According to r2SCAN, PrGdV2O8 [I-4m2] has a hole mass (in the ab plane) of 3.5 m_e and a hole mass (along c) of 7.7 m_e.

At the r²SCAN+rVV10 level, hexagonal Al1 Zn5 [#194] shows a volume of 14 Å³ per atom.

At the r2SCAN level, KNa2CdH5 [Immm] (on the lattice of KNa2MgH5) shows a lowest optical phonon at the zone centre (negative if imaginary) of 70.90 cm⁻¹, a mean electronic relative permittivity of 3.742 and a long-wavelength refractive index (mean over directions) of 1.934.

According to PBEsol, monoclinic ordered Cs2CaTe1.5S0.5 [#8] has a mean electronic relative permittivity of 3.993 and a long-wavelength refractive index (mean over directions) of 1.998.

At the PBEsol+DMFT level, Ag4Co [Ibam] (-0.75% uniaxial strain along [100]) shows a largest lasting moment of a d shell in the paramagnet of 1.417 μB, a largest instantaneous moment of a d shell of 1.748 μB and a mass enhancement of the quasiparticles of 5.328.

According to SCAN+rVV10, trigonal S1 Se5 Sn2 V1 [#156] has a net magnetic moment of 0.1 μB per atom.

At the r²SCAN+U level, monoclinic O5 Sc1 Ti2 [#9] shows an effective density of valence states at 300 K of 1.3e+20 per cm³ and a distance to the next valence band of its spin of 0.08 eV.

At the r²SCAN+rVV10 shifted to the HSE06 gap level, rhombohedral Br12 Ni1 Sc7 [#148] shows a calculated onset above band gap of 0.14 eV, an onset of direct absorption at 10 per μm of 1.11 eV, a direct absorption at 589 nm of 20 per μm and an efficiency of an ideal solar cell 0.5 μm thick by direct absorption of 26.5 %.

According to RPA@r²SCAN, tetragonal Al1 Mn1 W1 [#107] has a formation energy of -0.1 eV per atom.

At the PBEsol+SOC level, anti-K2NiF4-type Sr4Sb2O shows a mean electron effective mass of 0.19 electron masses.

According to PET-OMat-S (machine-learned potential), orthorhombic ordered Ba0.5Sr0.5CoGaSn2 [#38] (at the lattice parameters of BaSrPt2Ga2Sn4) has a lowest optical phonon at the zone centre (negative if imaginary) of 46.74 cm⁻¹.

At the r²SCAN+U level, orthorhombic Nd2NiO4 [#64] shows a density of 7.44 g/cm³ and an energy above competing phases of 28 meV/atom.

According to r²SCAN+rVV10, orthorhombic Al8 Fe1 Rh2(001) [#71] (5.3 Å thick) (remark: not the ground state; doubtful: it includes the strain energy of another functional's geometry) has a surface energy of 2.0 J/m².

At the HSE06 level, cubic perovskite silver tantalate shows a bulk modulus of 227 GPa.

According to PBEsol, tetragonal Cu1 Mo1 Ti1 [#129] has a lowest optical phonon at the zone centre (negative if imaginary) of 119.1 cm⁻¹, a resistivity from phonons at 300 K (in the basal plane) of 10.75 μΩ cm, a resistivity from phonons at 300 K (along c) of 18.73 μΩ cm, an electron-phonon coupling constant λ of 0.256 and an electrons' mean free path at 300 K of 9.939 nm.

According to r²SCAN+rVV10 shifted to the HSE06 gap, Cs2RbKI4 [P2/m] has an onset of direct absorption at 1 per μm of 4.95 eV, a calculated onset above band gap of 0.02 eV, an onset of direct absorption at 10 per μm of 5.54 eV, a direct absorption at 589 nm of 0.00 per μm and an efficiency of an ideal solar cell 0.5 μm thick by direct absorption of 0.0 %.

According to r²SCAN+rVV10, tetragonal Br5 Cs2 Nb1 S1 [#107] has a mean electron effective mass of 1.70 electron masses.

At the AMSET in r²SCAN with spin-orbit coupling level, orthorhombic Ba2 O5 Sc2 [#55] (temperature: 300, carriers: electrons, doping: 19) shows a mobility of electrons at 300 K by AMSET of 15 cm²/(V s), a Seebeck coefficient with 10¹⁹ electrons per cm³ at 300 K by AMSET of -255 μV/K and a peak power factor with electrons at 300 K by AMSET of 4.2 μW/(cm K²).

At the r²SCAN+rVV10 level, triclinic C26H30I6N4S2 [#2] shows a field gradient Vzz (S) of 27.2 ×10²¹ V/m², a field gradient's asymmetry (S) of 0.67, a quadrupole coupling size (S) of 45.6 MHz and a highest NQR line (S) of 24.5 MHz.

At the r2SCAN level, the (10-1) face of monoclinic cesium sodium hexacyanocobaltate(III) [#14] (N termination above N, C and C) shows a calculated gap at face of 4.54 eV.

At the WC level, NaLiTi2Ir2Sn2 [P-4m2] shows an onset of strong absorption (10 per μm) of 1.519 eV, a reflectance at 589 nm of 61.00 %, a refractive index at 589 nm of 4.711, an extinction coefficient at 589 nm of 3.963, a refractive index at 193 nm of 1.611 and an extinction coefficient at 193 nm of 2.241.

At the PET-OMat-S (machine-learned potential) level, tetragonal ordered Cs0.5Na0.5MgP [#99] shows a volume of 28 Å³ per atom.

According to r²SCAN with spin–orbit coupling, holes in MgSeO3 [Pnma] has a highest power factor over relaxation time (300 K) of 12 ×10¹⁰ W/(m K² s), a highest power factor over relaxation time (600 K) of 25 ×10¹⁰ W/(m K² s) and a highest power factor over relaxation time (900 K) of 33 ×10¹⁰ W/(m K² s).

At the r2SCAN level, Sr2LuRuO6 double perovskite (for T = 600 K) shows a cubic forces at classical thermal displacements percent of harmonic of 22, a four phonon percent of heat carrying phonons scattering of 16 and a tunnelling percent of conductivity of 29.